First-principles data

trigonal Mg2BaP2 (P-3m1) / r²SCAN / lowest optical-branch frequency at the BZ center (negative for an imaginary mode): 105.5 cm⁻¹ / lattice thermal conductivity at 300 K, averaged over x, y and z: 6.902 W/mK / phonon thermal conductivity κ_ph in the plane normal to c at 300 K: 7.539 W/mK / lattice thermal conductivity (κ_xx + κ_yy + κ_zz)/3 at 300 K with one isotope per element: 7.018 W/mK